DFT results

## Na₂TlNb₃O₉ (P3c1)
r2SCAN+rVV10 results
calculated smallest valence-to-conduction band separation at the same k-point: 1.98 eV

## Al3P2N (Imm2)
PBEsol results
Hill-averaged shear modulus G_H: 57.10 GPa
Young's modulus (Voigt–Reuss–Hill average): 145.9 GPa
Poisson's ratio from the Hill-averaged bulk and shear moduli: 0.278
calculated Vickers hardness (empirical relation): 8.622 GPa
polycrystalline longitudinal elastic wave velocity v_l: 8.389 km/s

## cubic perovskite RbHgF₃ (Pm3̄m)
r²SCAN results
density: 6.09 g/cc
cohesive energy of the solid: 2.93 eV per atom

## In₃Sn (I4/mmm)
PBEsol results
volume per atom: 25.9 Å³ per atom

## TiWB₂ (Pmc2₁)
r²SCAN results
magnetic moment per atom: 0.00 Bohr magnetons per atom

## sodium manganese dioxide (Pnma)
r2SCAN+U results
density: 4.13 g/cc
energy above the convex hull of competing phases: 49 meV atom⁻¹
experimental value: NaMnO2 (β, Pmmn): density 4.2 g/cm³

## NaCl-type rubidium iodide, at 2 gigapascals
PET-OMAD-S (machine-learned potential) results
compression modulus: 21 GPa
experimental value: RbI (rocksalt, Fm-3m) at ambient pressure: bulk modulus 10.6 GPa (293 K)

## Cs₂GaH₄I (I4̄2m)
HSE06 results
calculated smallest valence-to-conduction band separation at the same k-point: 5.16 eV

## cesium bismuthide (Fm3̄m)
r2SCAN+D3(BJ) results
calculated direct band gap: 1.323 eV

## CuSnO2 (P4mm)
vdW-DF-cx results
remark: doubtful: it relaxed to a cell whose proportions differ from the given one's by over 8%
lowest zone-center optical phonon frequency (negative if imaginary): 148.8 1/cm

## distrontium cuprate (Immm)
r2SCAN+rVV10 results
density: 5.55 g/cc
energy above the convex hull of competing phases: -35 meV atom⁻¹
cohesive energy of the solid: 5.14 eV per atom

## SrTa2O6 (P-31m)
r²SCAN results
E_ST (electron): 0.94 eV
self-trapped electron level depth: 2.43 eV
depth of the self-trapped electron level on Ta: 2.43 eV